{"compound": "Sn5Au4", "space_group": "I4/m, #87", "method": "DFT (PBEsol)", "calculated VBM–CBM gap [eV]": 0.00}
{"compound": "CuI, doped with 10^16 cm⁻³ Li, grown at 225 °C with anion share 0.7", "method": "VASP (PBEsol with hybrid band edges)", "common logarithm of the number of holes per cubic centimeter": 18.65, "acceptor level EA [eV]": 0.150, "log10(compensating charge concentration [cm^-3])": 16.84, "supersaturation Δμ [eV]": -0.516}
{"compound": "RbAuSnPo3", "space_group": "P4cc", "method": "r²SCAN+rVV10", "magnetic moment [μB/atom]": 0.00}
{"compound": "Fe4CaSb12", "space_group": "Im-3, #204", "method": "DFT (r2SCAN)", "crystallographic density Dx [g/cc]": 7.36, "energy above the convex hull of competing phases [meV/atom]": 47, "E_coh per atom [eV per atom]": 3.10, "DOS at the Fermi level [per eV per atom]": 0.25}
{"compound": "CoAlCl5", "space_group": "C2/c", "method": "r²SCAN+U", "ΔHf [eV per atom]": -1.42}
{"compound": "W4K2O13", "space_group": "P6, #168", "method": "DFT (LDA)", "cell volume per atom [Å3/atom]": 14.0}
{"compound": "ZrLiCl3", "space_group": "P-6, #174", "method": "r²SCAN+D4", "ΔHf [eV per atom]": -1.83}
{"compound": "Ba3SrTa2O9", "space_group": "P321", "method": "DFT (r2SCAN)", "magnetic moment [μB/atom]": 0.00}